Computed values

- Na2PtI6 (space group No. 148), 2D form, number of layers: 1: r2SCAN+D3(BJ) cleavage energy 0.2 J/m2
- VSe2 (space group No. 194), 2D form, 2 monolayers: rVV10 cleavage energy 0.5 J/m2
- Zr3TaSe8 (space group R-3m), sheet, 2 layers: r2SCAN+rVV10 cleavage energy 0.3 J/m2
- Sb2AsS2 (space group No. 12), 2D form, number of layers: 1: HSE06+D3 cleavage energy 0.4 J/m2